GeTa2O6 (space group Cc) / r2SCAN shifted to the HSE06 gap / refractive index at long wavelengths: 2.24 / electronic permittivity: 5.02 / refractive index at 589 nm: 2.33 / birefringence at long wavelengths: 0.095 / birefringence at 589 nm: 0.120 / Abbe number: 18
K2HgUCl6 (space group R3) / r2SCAN+U shifted to the HSE06 gap / refractive index at long wavelengths: 1.63 / electronic permittivity: 2.66 / refractive index at 589 nm: 1.66 / birefringence at long wavelengths: 0.010 / birefringence at 589 nm: 0.014 / Abbe number: 28
La₂NbO₅ (space group I4/m, no. 87) / r2SCAN shifted to the HSE06 gap / refractive index at long wavelengths: 2.34 / electronic permittivity: 5.48 / refractive index at 589 nm: 2.73 / birefringence at long wavelengths: 0.436 / birefringence at 589 nm: 1.203 / onset of direct absorption at 1 per μm: 2.49 eV
K₃SmTb₂Te₆ (space group C2/m, no. 12) / r2SCAN+rVV10 shifted to the HSE06 gap / refractive index at long wavelengths: 2.50 / electronic permittivity: 6.26 / refractive index at 589 nm: 2.81 / birefringence at long wavelengths: 0.179 / birefringence at 589 nm: 0.327 / onset of direct absorption at 1 per μm: 2.81 eV